DFT results

crystal; symmetry; case; expt.; method; remark; result
Pd2NiGe4; C2/m; -; -; hybrid DFT (HSE06); -; computed band gap 0.00 eV
Heusler Fe2TiSn; -; -; -; DFT (r2SCAN); -; "largest atomic moment 2.18 μB; magnetisation 0.00 T; size of the spin polarisation at Fermi level 0.00 %"
Ba3GdScS6; R-3c; -; -; r²SCAN+rVV10; -; "electron density of states mass 3.4 m_e; effective density of conduction states at 300 K 1.6e+20 per cm³; distance to the next conduction band of its spin 0.34 eV; distance to the conduction bottom of the other spin 0.20 eV; hole mass 2.4 m_e; hole density of states mass 2.2 m_e"
Mn5Ge; R32; -; -; DFT-PBEsol; not the ground state; lowest optical phonon at the zone centre (negative if imaginary) 99.35 cm⁻¹
V2CrGe6; C222; -; -; r²SCAN+SOC; -; spin magnetisation 0.18 T
NaLi2MoF6; R-3; uniaxial strain ε = -3% along [0001]; -; DFT-PBEsol; -; net magnetic moment 0.30 μB/atom
MnTiO3 (manganese metatitanate); P-1; -; MnTiO3 (pyrophanite, R-3): refractive index 2.481 (at 589 nm, in the basal plane); r²SCAN+U shifted to the HSE06 gap; -; "refractive index at 589 nm (nearly perpendicular to the ac plane) 2.24; refractive index at 589 nm (along a) 2.36; refractive index at 589 nm (at 6° from c) 2.52"
ordered MgSn0.5Ge0.5N2; Pmn21; Cu in an interstitial position; -; r²SCAN, against HSE06's band edges; -; defect's deepest level, from the nearer band edge 0.21 eV
Ba2TaVO6; I4/mmm; -; -; r²SCAN+U shifted to the HSE06 gap; -; "refractive index at long wavelengths 2.16; electronic permittivity 4.65; refractive index at 589 nm 2.22; birefringence at long wavelengths 0.033; birefringence at 589 nm 0.038; onset of direct absorption at 1 per μm 3.89 eV"
ScPdAs; Pnma; -; -; DFT (r2SCAN); -; "shear modulus 60.1 GPa; Young's modulus 156 GPa; Poisson ratio 0.30; density 7.33 g/cm³; hydrostatic bulk modulus 130 GPa; universal anisotropy index 0.12"
C9H8N2O6; P-1; -; -; r²SCAN+rVV10; -; "elastic constant (C44) 12.7 GPa; elastic constant (C55) 10.0 GPa; elastic constant (C66) 15.8 GPa; elastic constant (C14) -2.8 GPa; elastic constant (C15) -5.8 GPa; elastic constant (C16) 0.7 GPa"
ordered Cd0.5Zn0.5SiP2; I-4; -; -; DD-r²SCANH with spin-orbit coupling; -; excess of the least direct gap over the band gap by DD-r2SCANH 0.00 eV
CsIn2Cl3; Pmc21; -; -; r²SCAN+rVV10; -; "electrons per atom (filled shells, Cs 5p) 6.0; band centre from the valence band top (filled shells, Cs 5p) -8.20 eV; electrons per atom (filled shells, In 5s) 1.7; band centre from the valence band top (filled shells, In 5s) -3.01 eV; electrons per atom (filled shells, In 5p) 1.0; electrons per atom (filled shells, Cl 3p) 5.5"
Na2BeB2O5; C2/c; Na monovacancy; -; hybrid DFT (HSE06); further charges may be stable; "transition level above valence band (0/-1) 0.90 eV; transition level below conduction band (0/-1) 5.86 eV"
La2RhGa; Amm2; -; -; SevenNet-l3i5 (machine-learned potential); doubtful: it relaxed to a cell whose proportions differ from the given one's by over 8%; bulk modulus 65 GPa
double perovskite Sr2SmSbO6; -; Sb-on-Sm antisite; -; hybrid DFT (HSE06); 4f levels left out; "transition level above valence band (+2/0) 2.91 eV; transition level below conduction band (+2/0) 2.72 eV"